DFT results

Ni8As2P (C2/m) by r2SCAN -> shortest Ni–P bond length 2.24 Å, shortest Ni–As bond length 2.31 Å
Sr3Pd3Ag (Cmcm) by r2SCAN -> d_NN(Pd–Pd) 2.73 Å, shortest Pd–Ag bond length 2.75 Å, shortest Sr–Pd bond length 3.09 Å
Cu4HfS4 (I-42m) by r2SCAN -> shortest Cu–S bond length 2.30 Å, shortest Hf–S bond length 2.38 Å
La2Mo2O7 (I41/a) by r²SCAN+U -> shortest Mo–O bond length 2.02 Å, shortest La–O bond length 2.30 Å
La5Cu2Al (I4/mcm) by r2SCAN -> d_NN(Cu–Cu) 2.86 Å, shortest La–Cu bond length 3.05 Å, shortest La–Al bond length 3.32 Å
HfTiCo2Bi2 (Pm) by r2SCAN -> shortest Co–Bi bond length 2.57 Å, shortest Ti–Co bond length 2.58 Å, shortest Hf–Co bond length 2.62 Å
Sr2ZnSnS5 (Cmc21) by r2SCAN -> shortest Zn–S bond length 2.25 Å, shortest Sn–S bond length 2.49 Å, shortest Sr–S bond length 2.93 Å
Pd6AgAu5 (P2/m) by r2SCAN -> shortest Pd–Au bond length 2.82 Å, shortest Ag–Au bond length 2.83 Å, d_NN(Au–Au) 2.83 Å
La2Pd4InSn3 (P-4m2) by r2SCAN -> shortest Pd–Sn bond length 2.60 Å, shortest Pd–In bond length 2.70 Å, shortest La–Pd bond length 3.47 Å
Y3Mg3Zn2Ga (P-62m) by r2SCAN -> shortest Mg–Ga bond length 2.81 Å, shortest Mg–Zn bond length 2.86 Å, shortest Y–Ga bond length 3.07 Å
Ag5SbS4Cl2 (Amm2) by r2SCAN -> shortest Sb–S bond length 2.37 Å, shortest Ag–S bond length 2.53 Å, shortest Ag–Cl bond length 2.64 Å
Sr2LaBiO6 (P21/c) by r2SCAN -> shortest Bi–O bond length 2.11 Å, shortest La–O bond length 2.36 Å, shortest Sr–O bond length 2.51 Å
Ag8In2Al (C2/m) by r2SCAN -> shortest Ag–Al bond length 2.68 Å, d_NN(Ag–Ag) 2.80 Å, shortest Ag–In bond length 2.83 Å
RbFeInCl6 (C2) by r²SCAN+U+rVV10 -> shortest Fe–Cl bond length 2.47 Å, shortest In–Cl bond length 2.52 Å, shortest Rb–Cl bond length 3.23 Å
RaMoO3 (P4/mmm) by r²SCAN+U -> shortest Mo–O bond length 2.01 Å, shortest Ra–O bond length 2.90 Å
tetragonal sodium alanate by r2SCAN -> shortest Al–H bond length 1.63 Å, shortest Na–H bond length 2.38 Å
Sr3LaPt8 (R3m) by r2SCAN -> d_NN(Pt–Pt) 2.75 Å, shortest Sr–Pt bond length 3.21 Å, shortest La–Pt bond length 3.22 Å
Ca2CuO2Cl (R-3m) by r2SCAN -> shortest Cu–O bond length 1.80 Å, shortest Ca–O bond length 2.25 Å, shortest Ca–Cl bond length 2.97 Å
MgAuAl (P-62m) by r2SCAN -> shortest Au–Al bond length 2.60 Å, shortest Mg–Au bond length 2.80 Å
Nd5Ir2 (C2/c) by r2SCAN -> shortest Nd–Ir bond length 2.82 Å
KCuCl4 (P21/c) by r²SCAN+rVV10 -> shortest Cu–Cl bond length 2.15 Å, shortest K–Cl bond length 3.19 Å
ZnSbO2Cl (P21/m) by r²SCAN+rVV10 -> shortest Sb–O bond length 2.02 Å, shortest Zn–O bond length 2.02 Å, shortest Zn–Cl bond length 2.26 Å
La4Ga3Al (Pmm2) by r2SCAN -> shortest Ga–Al bond length 2.62 Å, d_NN(Ga–Ga) 2.62 Å, shortest La–Ga bond length 3.25 Å, shortest La–Al bond length 3.29 Å
Ti8WSb2 (Immm) by r2SCAN -> shortest Ti–W bond length 2.51 Å, d_NN(Ti–Ti) 2.77 Å, shortest Ti–Sb bond length 2.83 Å